Simulation summary

La4Ag2GaAl in R-3m by r2SCAN → per-atom electron population of the occupied Ga(4s) states 1.2, centroid of the occupied Ga 4s PDOS (EF = 0) -5.81 eV, per-atom electron population of the occupied Ga(4p) states 2.3, centroid of the occupied Ga 4p PDOS (EF = 0) -1.15 eV, per-atom electron population of the occupied Al(3p) states 2.3, centroid of the occupied Al 3p PDOS (EF = 0) -1.18 eV
Sr3VN3 in P63/m, no. 176 by r2SCAN → per-atom electron population of the occupied V(3d) states 3.5, occupied V 3d band centre relative to the VBM -2.16 eV, per-atom electron population of the occupied N(2p) states 4.5, occupied N 2p band centre relative to the VBM -2.48 eV